{"formula": "tetragonal ScCu8Zn4", "sg": "No. 139", "xc": "DFT-r2SCAN", "interband part of Im ε(ω) at a photon energy of 3 eV": 10, "interband part of Im ε(ω) at a photon energy of 5 eV": 4.6}
{"formula": "monoclinic Na5TlBr6", "sg": "No. 12", "xc": "r²SCAN+rVV10", "E_above_hull [meV atom⁻¹]": 25, "E_coh per atom [eV/atom]": 3.04, "crystal density [g/cm^3]": 4.00, "ΔHf (incl. SOC) [eV/atom]": -1.618}